According to rVV10, Sc$_2$Ge$_2$Se$_5$ [P$\bar{3}$m1] has a cell volume V of 219.4 Å³ and a number of atoms in the cell of 9.
According to PBE, Mg4SSeTe2 [P4/mmm] has a unit-cell volume of 185.8 Å³ and a number of formula units Z of 1.
At the r2SCAN level, ordered Ta$_{0.5}$Nb$_{0.5}$ [Cmmm] shows a unit cell volume (4 atoms) of 72.13 Å³.
At the SCAN+rVV10 level, BSe [P$\bar{3}$m1] shows a volume of the conventional unit cell of 66.25 Å³ and a number of formula units Z of 2.
According to PBEsol, Zr$_2$Ge [P4/nmm] has a unit cell volume (6 atoms) of 116.9 Å³.
At the LDA level, TaV [Pm$\bar{3}$m] shows a volume of the unit cell (Z = 1) of 29.68 Å³.
At the r2SCAN level, TiRuO$_4$ [Cmmm] shows a conventional cell volume (Z = 2) of 126.6 Å³ and a volume per atom of 10.55 Å³.
According to r2SCAN+rVV10, NiIrSi$_2$ [Pmn2$_1$] has a conventional cell volume (Z = 2) of 105.2 Å³.